First-principles data

Within optPBE-vdW, Mg$_4$Co$_2$Zn$_3$Cd$_3$ (#166) ((1,1) superlattice) is found to have a calculated bandgap of 0.00 eV.

Nb$_3$Sb$_2$Te$_5$ (#217) was studied in DFT (r2SCAN), where its phonon free energy at 50 K equals 28 meV atom⁻¹, its phonon free energy at 100 K equals 24 meV atom⁻¹, its phonon free energy at 200 K equals 4 meV atom⁻¹, its phonon free energy at 298 K equals -27 meV atom⁻¹, its phonon free energy at 600 K equals -165 meV atom⁻¹ and its phonon free energy at 1000 K equals -408 meV atom⁻¹.

Within an estimate of Ce³⁺'s light (r2SCAN+U ΔSCF and a learned potential's force constants), Sr3PI3 (I4132) is found to have an estimated Stokes shift for trivalent cerium of 0.14 eV and an estimated FWHM of each of the two Ce³⁺ emission bands at room temperature of 142 meV.

BaCrF$_4$ (#12) was studied in r2SCAN+U, where its second-order elastic constant C$_{11}$ equals 57.7 GPa, its second-order elastic constant C$_{12}$ equals 24.9 GPa, its second-order elastic constant C$_{13}$ equals 40.9 GPa, its second-order elastic constant C$_{22}$ equals 57.4 GPa, its second-order elastic constant C$_{23}$ equals 27.1 GPa and its second-order elastic constant C$_{33}$ equals 76.6 GPa.

The Co$_\text{Ge}$ defect in pseudowollastonite-type BaGeO$_3$ (Wyckoff site 8f, x = 0.12, y = 0.46, z = 0.25) was studied in r2SCAN with HSE06 band edges, where its (2+/+) double donor level below the conduction band equals 5.13 eV, its (+/0) donor level above the valence band equals 1.20 eV, its (+/0) donor level below the conduction band equals 4.22 eV, its (0/-) acceptor level above the valence band equals 2.68 eV and its (0/-) acceptor level below the conduction band equals 2.74 eV.

Within hybrid DFT (HSE06), an ordered CdTe$_{0.5}$S$_{0.5}$(102) slab (#122) (outermost layer Cd, subsurface Cd$_2$Te$_2$S$_2$, from the bulk band edges) is found to have a CBM depth below vacuum of 4.39 eV.

Ba2Ag2Zn15 (R-3m) was studied in DFT (r2SCAN), where its intraband plasma frequency equals 4.23 eV, its rms band velocity at the Fermi level equals 5.55 ×10⁵ m/s, its ρλ equals 16.8 ×10⁻¹⁶ Ω m², its smallest intraband plasma frequency equals 3.77 eV, its highest plasma frequency ω$_p$ in any direction equals 5.02 eV and its figure of merit ρλ along the optimal transport axis equals 12.8 ×10⁻¹⁶ Ω m².

Within r2SCAN+rVV10 and r2SCAN, ordered InTe$_{0.5}$S$_{2.5}$ (#1) (remark: signs depend on the cell's orientation) is found to have an e$_{21}$ of -0.28 C/m², an e$_{22}$ of 0.23 C/m², an e$_{23}$ of -0.04 C/m², an e$_{24}$ of -0.09 C/m², an e$_{25}$ of 0.09 C/m² and an e$_{26}$ of -0.09 C/m².

KTl$_3$F$_6$ (#14) was studied in r2SCAN with spin–orbit coupling, where its spin-orbit-induced spin splitting in the valence band equals 0.00 meV, its valence-band spin-splitting constant equals 0.00 eV Å, its conduction-electron spin splitting equals 0.00 meV and its linear spin-splitting coefficient of the conduction band equals 0.00 eV Å.

Within PBEsol+DMFT, LaYPd2 (P4/mmm) (on the lattice of LaYAg2) is found to have a long-time d-shell moment in the paramagnet (maximum over sites) of 0.018 μB, a max. instantaneous d moment of 0.709 μB and an effective mass enhancement of 1.006.

Within r2SCAN with spin–orbit coupling, SbAsSe3 (P21/m) (remark: The undoped crystal's own electrons and holes change the coefficient by 10 μV/K or more up to 10¹⁹ per cm³ at 600 K and up to 10²⁰ at 900 K, and the second set's often at heavier doping and lower temperature too. Those values, of which some even have their sign reversed, hang on the gap, and on giving electrons and holes the same relaxation time. r2SCAN usually makes a gap too narrow. HSE06 gives these bands a gap of 0.54 eV) is found to have a Seebeck coefficient S (undoped, DOS scattering, 300 K) of -540 μV/K, a Seebeck coefficient S (undoped, DOS scattering, 600 K) of -260 μV/K and a Seebeck coefficient S (undoped, DOS scattering, 900 K) of -160 μV/K.

BaHfF$_6$ (#67) was studied in r2SCAN with HSE06 band edges (remark: only lower bounds), where its depth of the n-type pinning level below E$_C$ equals 1.93 eV.

Ca$_3$MnO$_4$ (#47) was studied in r2SCAN+U, where its E$_f$ equals -2.94 eV per atom.

Sc$_3$In$_3$SnSe$_8$ (#166) (at a pressure of 1 GPa) was studied in PET-MAD-S 1.6 (machine-learned potential), where its volume equals 26.4 Å³ per atom.

K$_2$CuNbS$_4$ (#70) was studied in B3LYP, where its calculated minimum direct band gap equals 3.54 eV.

K$_2$BeSe$_2$ (#72) was studied in r2SCAN+rVV10, where its E$_f$ equals -1.24 eV per atom.